Simulation summary

Q: What does r2SCAN+U give for Fr2RbMnO4 in Imm2, No. 44?
A: The hole mass (along b) is 16 m_e, the hole mass (along c) is 23 m_e and the hole mass (along a) is 26 m_e.

Task: estimate the r2SCAN+rVV10 shifted to the HSE06 gap result for potassium pentachlorooxorhenate(V) (K2ReOCl5) in Pnma, No. 62.
Answer: calculated onset above band gap 0.03 eV, onset of direct absorption at 10 per μm 4.37 eV, direct absorption at 589 nm 0.00 per μm and efficiency of an ideal solar cell 0.5 μm thick by direct absorption 11.0 %

Q: What does r2SCAN+rVV10 give for dipotassium hexaiodorhenate (K2ReI6) in P2_1/c, No. 14?
A: The sizes of spin moments (with spin-orbit coupling, Re) is 2.06 μB.

Task: estimate the r2SCAN meta-GGA result for SrMg2Ga in P4/nmm.
Answer: interband ε2 (0.5 eV) 23, interband ε2 (0.75 eV) 26, interband ε2 (1 eV) 43, interband ε2 (1.25 eV) 41, interband ε2 (1.5 eV) 37 and interband ε2 (2 eV) 19